| compound | symmetry | method | unit-cell volume (7 atoms) [Å³] |
|---|---|---|---|
| MgIn2Se4 | P-42m | r2SCAN | 200.2 |